DFT results

As measured, AlB2 (P6/mmm) has a heat capacity of 43.64 J/(mol K) (AlB2 type) and a standard entropy of 34.73 J/(mol K) (298.15 K). hexagonal AlB2 [P6/mmm] was studied in PET-OMAD-S (machine-learned potential), where its mean linear thermal expansion coefficient at 300 K equals 12.07 10⁻⁶/K, its mean Grüneisen parameter at 300 K equals 2.075, its heat capacity at constant pressure at 300 K equals 48.96 J/(mol K) and its entropy at 298.15 K equals 36.39 J/(mol K).
monoclinic MoWSc2C3 [Cm] was studied in r²SCAN, where its energy above hull equals 0.0 meV/atom, its cohesive energy equals 6.88 eV/atom, its states at Fermi level equals 0.29 per eV per atom, its unenhanced Sommerfeld coefficient equals 4.69 mJ/(mol K²), its density equals 7.42 g/cm³ and its formation energy with spin-orbit coupling equals -0.513 eV/atom.
amorphous N39H31Si30 at 2.412 g/cm³ was studied in r²SCAN+rVV10 (remark: a learned potential made the glass), where its vibrational entropy at 300 K equals 1.117 k_B per atom and its zero-point energy equals 159 meV/atom.
tetragonal TaTiN [P4/nmm] was studied in PBEsol+DMFT, where its electronic heat capacity coefficient γ equals 2.751 mJ/(mol K²).